DFT results

According to EAM (force field), PtCo4Ni3 (Pmm2) (-2% biaxial strain in the (010) plane) has a strain energy of 4.955 meV atom⁻¹ and a half-trace of the in-plane stress tensor (compression negative) of -3.670 GPa.